First-principles data

Task: estimate the r2SCAN result for Sc2PtAl4Sn2 (I4/mmm).
Answer: cell volume (Z = 2) 355.3 Å³

Task: estimate the PBEsol result for Mg5CdO6 (Cmmm, no. 65).
Answer: cell volume (24 atoms) 243.7 Å³